Computed values

Task: estimate the r²SCAN result for CoK2O2 (No. 72).
Answer: largest atomic magnetic moment 2.31 Bohr magnetons, saturation magnetic polarisation Js 0.00 T and energy advantage of parallel spin alignment over the best alternative arrangement -35 meV per magnetic atom

Q: What does PET-MAD-S 1.6 (machine-learned potential) give for CaF2-type CoSi2 (-0.75% [001] uniaxial strain)?
A: The lowest zone-centre optic mode frequency (negative when imaginary) is 302.9 cm⁻¹.

Q: What does HSE give for HgPtRb2 (No. 225)?
A: The calculated direct band gap is 0.71 eV.

Q: What does HSE give for TlTcO4 (I41/a)?
A: The calculated band gap is 3.16 eV.

Q: What does r²SCAN give for ZrHfO4 (No. 119)?
A: The cell volume per atom is 14.2 Å3/atom.

Q: What does r²SCAN give for Na2MnSO4F2 (No. 2)?
A: The energy advantage of parallel spin alignment over the best alternative arrangement is -10 meV per magnetic atom.

Q: What does MACE-MPA-0+D3(BJ) (machine-learned potential) give for a sheet of 10H-PbI2 (3L)?
A: The energy of cleavage is 0.19 J/m2.

Q: What does r²SCAN give for ZnS (No. 156)?
A: The density is 4.13 g/cc, the energy above the lowest-energy combination of other phases is -599 meV atom⁻¹ and the cohesive energy Ec is 3.19 eV/atom.
As measured, ZnS (phase not stated) has a density of 4 g/cm³ and a cohesive energy of 3.18 eV per atom (heats of formation).

Q: What does r²SCAN+U give for grattarolaite (Fe3O7P) (No. 160)?
A: The density is 4.03 g/cc and the energy above the lowest-energy combination of other phases is 6 meV atom⁻¹.
In experiments on it, the density is 4.06 g/cm³ (single crystal, 298 K, X-ray diffraction).

Q: What does r²SCAN give for Tc2Y3Si3 (No. 63)?
A: The formation energy from the elements is -0.75 eV/atom.

Q: What does GGA-PBEsol give for ZrTaC2 (P4/mmm)?
A: The average DOS within approximately ±0.2 eV of the Fermi level is 0.283 states/eV per atom, the ⟨vF⟩ is 7.530 10⁵ m/s, the direction-averaged ωp is 6.370 eV, the free-carrier plasma energy in the ab plane is 6.282 eV, the c-axis Drude plasma frequency is 6.542 eV and the ⟨ρλ⟩ (orientational average) is 9.782 10⁻¹⁶ Ω m².

Q: What does GGA-PBEsol give for AlGaIn2O6 (No. 187) (+1% biaxial strain parallel to (0001), zero out-of-plane strain)?
A: The average nearest-neighbor distance ⟨dNN⟩ is 1.975 Å, the minimum first-shell coordination distance d_min of In is 2.196 Å and the first-shell In bond distance (max.) is 2.197 Å.